AlGaCa2O5 (space group Ima2); DFT-r2SCAN; conventional cell volume 423.7 Å³; number of formula units Z 4
NaLiH4O2BrI (space group Pm); PBEsol+D3(BJ); volume of the conventional unit cell (Z = 1) 142.8 Å³; volume per atom 14.28 Å³
WS (space group P6_3/m); r2SCAN+D4; volume of the unit cell (Z = 6) 251.2 Å³
Ni2Mn (space group Pnma); MACE-MPA-0 (machine-learned potential); conventional cell volume (Z = 4) 140.9 Å³; volume per atom 11.75 Å³
Mg2ScKF8 (space group Cm); PET-MAD-S 1.6 (machine-learned potential); volume of the conventional unit cell 305.4 Å³; number of formula units Z 2
MnZn2RbCsTe4 (space group Ima2); r2SCAN+rVV10; cell volume 1210 Å³; number of atoms in the cell 36; volume per atom 33.62 Å³
Ta2SbO7 (space group P2_1); r2SCAN+rVV10; unit cell volume 974.4 Å³; number of atoms in the cell 80; volume per atom 12.18 Å³
Heusler SnMnPd2; MS2; unit cell volume 258.6 Å³; number of formula units Z 4
Bi2RbCsS4 (space group C2); DFT-PBEsol; volume of the conventional unit cell 553.2 Å³; number of atoms in the cell 16
Li2CN2 (space group I4/mmm); DFT-PBEsol; unit cell volume 116.3 Å³; number of atoms in the cell 10
Cd2Si2Bi3Sb (space group C2); DFT-PBEsol; unit-cell volume (16 atoms) 513.3 Å³
Zn6S2Se3Te (space group P3m1); Stillinger-Weber (force field); unit cell volume 275.7 Å³; number of formula units Z 1; volume per atom 22.97 Å³
EuMg2Bi2 (space group P-3m1); DFT-PBE; cell volume V 158.8 Å³; number of atoms in the cell 5
ZrAg3LiSe4 (space group P-43m); LDA+U; unit cell volume 216.8 Å³; number of formula units Z 1
AsSb (space group P4/mmm); DFT-PBE; cell volume 51.02 Å³; number of atoms in the cell 2
Ruddlesden-Popper Fe2Sr3O6; DFT-r2SCAN (remark: not the ground state); unit cell volume (22 atoms) 302.5 Å³
CoZrSi (space group Pnma); HISS; unit cell volume (Z = 4) 172.1 Å³
wulfenite (PbMoO4) (space group I41/a); rev-vdW-DF2; unit-cell volume (Z = 4) 361.9 Å³
Zn2HgTe3 (space group C2); PET-OMat-S (machine-learned potential); cell volume V 346.4 Å³; number of atoms in the cell 12
TiSiC2 (space group P-4m2); MACE-MPA-0 (machine-learned potential); unit-cell volume (8 atoms) 94.47 Å³
ScS (space group Immm); SevenNet-l3i5 (machine-learned potential); unit cell volume 71.25 Å³; number of atoms in the cell 4
Ni5SiP (space group P4/mmm); DFT-r2SCAN; volume of the conventional unit cell 76.38 Å³; number of atoms in the cell 7; volume per atom 10.91 Å³
InTi4N (space group P6_3/mmc); DFT-r2SCAN; unit cell volume (Z = 2) 189.2 Å³
NiRuSi (space group F-43m); DFT-r2SCAN; volume of the conventional unit cell 163.8 Å³; number of formula units Z 4; volume per atom 13.65 Å³